First-principles data

Within PBEsol, corundum-type Ti2O3 [R-3c] is found to have a magnetic moment of 0.00 μB per formula unit.

Ni2CoAl [No. 123] was studied in r2SCAN, where its magnetic moment per formula unit equals 2.1 μB.

SrBeF4 [No. 14] was studied in r2SCAN, where its total magnetic moment equals 0.00 μB per formula unit.

Cs2Co3O4 [No. 15] was studied in r2SCAN, where its total spin moment equals 0.00 μB/formula unit.